First-principles data

| crystal | symmetry | theory | result |
|---|---|---|---|
| ZnNi(CN)4 | P42/mcm | r2SCAN meta-GGA | mean Bader basin volume (Zn) 11.7 Å³; mean Bader basin volume (Ni) 14.5 Å³; mean Bader basin volume (C) 12.5 Å³; mean Bader basin volume (N) 22.6 Å³ |
| Ca4Ag2Ga | R-3m | r2SCAN meta-GGA | mean Bader basin volume (Ca) 17.0 Å³; mean Bader basin volume (Ag) 46.4 Å³; mean Bader basin volume (Ga) 35.5 Å³ |
| Al2 Ge1 Si3 W3 | No. 5 | r2SCAN meta-GGA | mean Bader basin volume (W) 18.7 Å³; mean Bader basin volume (Al) 5.5 Å³; mean Bader basin volume (Ge) 14.2 Å³; mean Bader basin volume (Si) 15.3 Å³ |
| Cu1 La8 Sn2 | No. 12 | r2SCAN meta-GGA | mean Bader basin volume (La) 30.5 Å³; mean Bader basin volume (Cu) 29.8 Å³; mean Bader basin volume (Sn) 40.6 Å³ |
| Ge2 N1 O1 Sr6 | No. 225 | r²SCAN+rVV10 | mean Bader basin volume (Sr) 20.4 Å³; mean Bader basin volume (Ge) 51.5 Å³; mean Bader basin volume (O) 16.5 Å³; mean Bader basin volume (N) 19.1 Å³ |
| Cl4 K2 Rb1 Tl1 | No. 10 | r²SCAN+rVV10 | mean Bader basin volume (Rb) 28.0 Å³; mean Bader basin volume (K) 21.3 Å³; mean Bader basin volume (Tl) 33.3 Å³; mean Bader basin volume (Cl) 37.6 Å³ |
| Al1 Ge1 | No. 36 | r2SCAN meta-GGA | mean Bader basin volume (Al) 9.6 Å³; mean Bader basin volume (Ge) 33.5 Å³ |
| Ba2 Bi1 In1 O1 | No. 11 | r²SCAN+rVV10 | mean Bader basin volume (Ba) 30.3 Å³; mean Bader basin volume (In) 34.1 Å³; mean Bader basin volume (Bi) 51.2 Å³; mean Bader basin volume (O) 18.2 Å³ |
| In2 Ni9 Sc1 | No. 166 | r2SCAN meta-GGA | mean Bader basin volume (Sc) 10.8 Å³; mean Bader basin volume (Ni) 12.5 Å³; mean Bader basin volume (In) 16.2 Å³ |
| Cu2 La2 Mg3 | No. 12 | r2SCAN meta-GGA | mean Bader basin volume (La) 26.5 Å³; mean Bader basin volume (Mg) 16.8 Å³; mean Bader basin volume (Cu) 31.5 Å³ |
| B2 La1 Os1 Rh1 | No. 22 | r2SCAN meta-GGA | mean Bader basin volume (La) 20.4 Å³; mean Bader basin volume (Os) 19.2 Å³; mean Bader basin volume (Rh) 17.8 Å³; mean Bader basin volume (B) 9.5 Å³ |
| Mg2InSn3 | Cmmm | r2SCAN meta-GGA | mean Bader basin volume (Mg) 8.1 Å³; mean Bader basin volume (In) 26.6 Å³; mean Bader basin volume (Sn) 35.0 Å³ |
| Mn1 O6 Ti1 W1 | No. 163 | r²SCAN+U | mean Bader basin volume (Mn) 10.2 Å³; mean Bader basin volume (Ti) 6.8 Å³; mean Bader basin volume (W) 8.5 Å³; mean Bader basin volume (O) 12.9 Å³ |
| Bi2 Ti6 Zn1 | No. 189 | r2SCAN meta-GGA | mean Bader basin volume (Ti) 13.9 Å³; mean Bader basin volume (Zn) 22.1 Å³; mean Bader basin volume (Bi) 32.1 Å³ |
| Cu3 Si1 Sr1 | No. 129 | r2SCAN meta-GGA | mean Bader basin volume (Sr) 17.8 Å³; mean Bader basin volume (Cu) 17.0 Å³; mean Bader basin volume (Si) 18.9 Å³ |
| C₁₅H₁₂BrClN₂O₃ | No. 9 | r²SCAN+rVV10 | mean Bader basin volume (C) 9.6 Å³; mean Bader basin volume (H) 5.8 Å³; mean Bader basin volume (O) 15.2 Å³; mean Bader basin volume (N) 13.0 Å³; mean Bader basin volume (Br) 34.2 Å³; mean Bader basin volume (Cl) 31.2 Å³ |
| Mn1 Ru2 | No. 12 | r2SCAN meta-GGA | mean Bader basin volume (Mn) 10.6 Å³; mean Bader basin volume (Ru) 14.9 Å³ |
| B1 Br6 Zr4 | No. 55 | r²SCAN+rVV10 | mean Bader basin volume (Zr) 14.6 Å³; mean Bader basin volume (B) 17.1 Å³; mean Bader basin volume (Br) 32.1 Å³ |
| KGeBS4 | P21 | r2SCAN meta-GGA | mean Bader basin volume (K) 22.7 Å³; mean Bader basin volume (Ge) 12.8 Å³; mean Bader basin volume (B) 3.9 Å³; mean Bader basin volume (S) 31.5 Å³ |
| Be2 Cr1 F8 Rb1 | No. 148 | r²SCAN+U | mean Bader basin volume (Rb) 27.2 Å³; mean Bader basin volume (Be) 1.3 Å³; mean Bader basin volume (Cr) 7.4 Å³; mean Bader basin volume (F) 15.1 Å³ |
| C2 Fe17 Sc2 | No. 12 | r2SCAN meta-GGA | mean Bader basin volume (Sc) 11.1 Å³; mean Bader basin volume (Fe) 12.8 Å³; mean Bader basin volume (C) 10.9 Å³ |
| Au1 Sc1 Zr1 | No. 62 | r2SCAN meta-GGA | mean Bader basin volume (Sc) 12.7 Å³; mean Bader basin volume (Zr) 16.6 Å³; mean Bader basin volume (Au) 34.8 Å³ |
| Au10 Sr1 Zn2 | No. 69 | r2SCAN meta-GGA | mean Bader basin volume (Sr) 17.9 Å³; mean Bader basin volume (Au) 20.3 Å³; mean Bader basin volume (Zn) 11.3 Å³ |
| Cu1 O6 Pd1 Pt2 | No. 65 | r²SCAN+U | mean Bader basin volume (Cu) 9.8 Å³; mean Bader basin volume (Pd) 15.1 Å³; mean Bader basin volume (Pt) 13.0 Å³; mean Bader basin volume (O) 10.0 Å³ |
| Ag3AuI8 | C2/m | r²SCAN+rVV10 | mean Bader basin volume (Ag) 20.2 Å³; mean Bader basin volume (Au) 22.6 Å³; mean Bader basin volume (I) 40.7 Å³ |
| Pt5AgZn4 | P4/mmm | r2SCAN meta-GGA | mean Bader basin volume (Pt) 18.1 Å³; mean Bader basin volume (Ag) 14.9 Å³; mean Bader basin volume (Zn) 10.0 Å³ |
| Br6 Cs2 Ga1 In1 | No. 225 | r²SCAN+rVV10 | mean Bader basin volume (Cs) 40.5 Å³; mean Bader basin volume (In) 15.4 Å³; mean Bader basin volume (Ga) 19.4 Å³; mean Bader basin volume (Br) 38.5 Å³ |
| FeRhPtCu | F-43m | r2SCAN meta-GGA | mean Bader basin volume (Fe) 9.7 Å³; mean Bader basin volume (Rh) 15.4 Å³; mean Bader basin volume (Pt) 18.0 Å³; mean Bader basin volume (Cu) 10.2 Å³ |
| Hf1 Rh2 Sc1 | No. 225 | r2SCAN meta-GGA | mean Bader basin volume (Sc) 10.0 Å³; mean Bader basin volume (Hf) 13.5 Å³; mean Bader basin volume (Rh) 22.1 Å³ |
| Al9 Mn2 | No. 14 | r2SCAN meta-GGA | mean Bader basin volume (Mn) 25.7 Å³; mean Bader basin volume (Al) 13.1 Å³ |
| Bi1 Sc3 | No. 139 | r2SCAN meta-GGA | mean Bader basin volume (Sc) 18.6 Å³; mean Bader basin volume (Bi) 40.0 Å³ |
| Ag2In | I4/mmm | r2SCAN meta-GGA | mean Bader basin volume (Ag) 18.9 Å³; mean Bader basin volume (In) 19.4 Å³ |